Computed values

SiC in Cmmm / TPSS (remark: doubtful: it includes the strain energy of another functional's geometry) / E_f: 0.21 eV/atom [measured: SiC (cubic, beta, F-43m): formation enthalpy -65.3 kJ/mol (298.15 K)]
Pb₄SeS₃ in Pm3̄m, no. 221 / WC (remark: doubtful: it includes the strain energy of another functional's geometry) / mixing energy relative to PbSe and PbS in the Fm3̄m structure: 10.37 meV atom⁻¹
Yb2NiH6 in I4/mmm / DFT (r2SCAN) / E_f: -0.54 eV/atom
Tl3AsO4 in P63 / r²SCAN, averaged at 300 K / mean hole effective mass mh*: 1.82 m₀
Nb2AlC MAX phase in P63/mmc, at 4 GPa / revPBE / electronic density of states near the Fermi level (within about 0.2 eV): 0.381 states/eV per atom
Cd₂MgS₃ in I4̄m2, no. 119 / DFT-PBEsol / lowest q = 0 optical phonon frequency ν_opt (minus sign if imaginary): 50.96 cm^-1 / mean κ_lat (T = 300 K): 8.855 W/(m·K) / κ_lat ⊥ c at 300 K: 9.712 W/(m·K) / average lattice thermal conductivity of the isotopically pure crystal at 300 K: 9.100 W/(m·K)
Na₂B₂TeO₇ in C2/c, no. 15 / DFT (r2SCAN) / E_f: -1.97 eV/atom
AlB2-type zirconium diboride, at 2.5 GPa / DFT-PBEsol / intrinsic resistivity at 300 K: 4.6 μΩ cm [measured: ZrB2 (hexagonal, P6/mmm) at ambient pressure: resistivity 9.2 μΩ cm]